Simulation summary

We ran DFT (LDA) on cubic CaF2 ((001)-plane biaxial strain: -3%, cell clamped out of plane) and found that its electron effective mass is 0.55 mₑ. We ran DFT-PBEsol on AlB2N2P (space group I-4m2) and found that its electron effective mass is 0.33 mₑ. When tetragonal Pb2CaSrS4 (space group P4mm) (carriers: both) is calculated with HSE06 with spin-orbit coupling where it matters, the electron effective mass is 0.28 mₑ. When rhombohedral MoS2 (+0.5% (0001) biaxial strain) is calculated with non-SCC DFTB+LJ (tight binding), the electron effective mass is 0.87 mₑ. In the lab, MoS2 (P63/mmc) shows an electron mass of 0.85 m_e (approximate, electron-doped surface layer, density of order 1e13 cm-2, ARPES). When tetragonal PbTlSeCl (space group P4/mmm) is calculated with r2SCAN+rVV10, the electron effective mass is 0.33 mₑ. When rhombohedral KO3Br (space group R3m) ((0001)-plane biaxial strain: +3.6%, cell clamped out of plane) is calculated with DFT-r2SCAN, the electron effective mass is 0.74 mₑ. We ran r2SCAN+rVV10 on tetragonal SnCrO2F (space group P4mm) and found that its electron effective mass is 1.83 mₑ. We ran DFT-r2SCAN on tetragonal Sn2KBr5 (space group I4/mcm) and found that its electron effective mass is 0.45 mₑ. We ran WC on cubic Cs4ClF3 (space group Pm-3m) and found that its electron effective mass is 0.43 mₑ. We ran r2SCAN+D3(BJ) on cubic perovskite SnBaO3 (pressurized to 10 GPa) and found that its electron effective mass is 0.23 mₑ. When SnBaO3 (cubic perovskite, Pm-3m) is measured, the electron mass is 0.19 m_e (film, 1.6e+19 carriers per cm³, n-type, at or below this carrier density). When cubic PbCa3O4 (space group Pm-3m) is calculated with DFT-r2SCAN, the electron effective mass is 0.78 mₑ. We ran r2SCAN+D4 on 2H-WSeS and found that its electron effective mass is 0.55 mₑ. When monoclinic MoHg2O4 (space group P2/c) is calculated with r2SCAN+D4, the electron effective mass is 0.77 mₑ. We ran r2SCAN+rVV10 on tetragonal ThNBr (space group P4/nmm) and found that its electron effective mass is 0.69 mₑ. When Sn3Ge3Si6N16 (space group P1) is calculated with DFT-PBEsol, the electron effective mass is 0.33 mₑ. We ran PBE+D3(BJ) on tetragonal Zn3MgSe4 (space group I-42m) and found that its electron effective mass is 0.13 mₑ.